Computed values

Task: estimate the r2SCAN result for CeZrPd2Sb2 (C2/m, No. 12).
Answer: M_tot per f.u. 0.00 μ_B